First-principles data

| Formula | Symmetry | System | Functional | Remark | Result | measured |
|---|---|---|---|---|---|---|
| Sc4Pd2AgIn | R-3m | - | r2SCAN meta-GGA | - | incompressibility 99 GPa | - |
| Ca2Zn3Ga4Ge | P-4m2 | (112) surface, ending in ZnGa over Ca2ZnGa2Ge | r2SCAN meta-GGA | - | WF 3.9 eV | - |
| YCr4Al8 | I4/mmm, #139 | (101)-oriented surface, terminated by a half-occupied layer of Al over YCr2Al2 | r2SCAN meta-GGA | - | WF 4.0 eV | - |
| Ti3Rh2Au | P4/mmm, #123 | - | r2SCAN meta-GGA | - | bandwidth of hyperbolic dispersion 0.00 eV; avg. Im ε_inter for λ from 800 to 2500 nm 49 | - |
| Ca3Pt2Sb3 | Cmcm, #63 | - | r2SCAN meta-GGA | - | ⟨q_Bader⟩(Ca) 1.40 e; ⟨q_Bader⟩(Pt) -1.35 e; ⟨q_Bader⟩(Sb) -0.51 e | - |
| Cs5Cu3Sn2S8 | P1 | - | r2SCAN+rVV10 | - | calculated E_gap 1.9 eV | - |
| K2PdO3 | C2/m | - | r2SCAN meta-GGA | - | density 4.583 g/cm^3; nearest-neighbor distance averaged over all atoms 2.228 Å; a-axis lattice constant 5.702 Å; b 9.881 Å; lattice constant c 6.300 Å; β angle of the conventional unit cell 108.2 deg | K2PdO3 (orthorhombic): density = 3.6 g/cm³ (single crystal, X-ray density, X-ray diffraction) |
| ZnPtO3 | R-3, #148 | - | r2SCAN meta-GGA | - | B/G ratio 4.40; speed of longitudinal sound waves 5.02 km s⁻¹; transverse sound velocity 2.09 km s⁻¹; mean sound speed 2.37 km s⁻¹; θ_Debye 319 K; minimum phonon thermal conductivity 1.0 W/mK | - |
| Sn(SeO3)2 | P21/c | - | r2SCAN meta-GGA | - | mean optical dielectric constant 3.30; average static dielectric constant 9.2; average polar optical phonon (POP) energy 40 meV; average phonon energy ⟨ħω⟩ 46 meV | - |
| AgCu2SbO4 | P-1, #2 | - | r2SCAN+rVV10 | the magnetic order is undecided | maximum magnetic moment on an individual atom 0.64 μ_B; magnetisation μ0M 0.10 T; unsigned degree of spin polarisation at EF 60 %; lowest energy among non-FM spin configurations, referenced to FM 0.0 meV per magnetic atom | - |
| ordered BaSe0.5S1.5 | P1, #1 | - | DFT (PBEsol) | doubtful | static dielectric constant κ 11 | - |
| BaPd2PtAs2 | I4/mmm, #139 | - | r2SCAN meta-GGA | - | average volume of barium atoms by Bader partitioning 27.7 Å^3; average volume of palladium atoms by Bader partitioning 21.5 Å^3; average volume of platinum atoms by Bader partitioning 29.9 Å^3; average volume of arsenic atoms by Bader partitioning 19.6 Å^3 | - |
| Cs4Mg3H10 | Cmce, #64 | magnesium vacancy (V_Mg), crystallographic site 8f, atomic coordinates (0, 0.12, 0.84) | HSE06 hybrid DFT | - | ε(+2/0) − Ev 1.95 eV; Ec − ε(+2/0) 2.32 eV; ε(0/-2) − Ev 3.02 eV; Ec − ε(0/-2) 1.25 eV | - |
| Y2In3Ge3 | Pmmm | - | r2SCAN meta-GGA | - | plasma energy 6.60 eV; rms Fermi velocity ⟨v_F²⟩^(1/2) 9.08 ×10⁵ m/s; ρ0 × λ 11.1 ×10⁻¹⁶ Ω m²; smallest intraband plasma frequency 6.24 eV; maximum Drude plasma frequency 6.88 eV; ρλ product along the best axis 10.2 ×10⁻¹⁶ Ω m² | - |
| Li2PdO2(011)/molybdenum diselenide (0001) | - | - | r2SCAN+rVV10 with HSE06 band edges | - | VBM of the film relative to the substrate -0.178 eV; CBM of the film relative to the substrate 1.67 eV | - |
| CsMnZr6I14 | Cmce, #64 | - | r2SCAN+rVV10 | - | size of the Mn NMR quadrupolar coupling CQ 8.42 MHz; highest zero-field quadrupole resonance frequency of the Mn nuclei 2.52 MHz | - |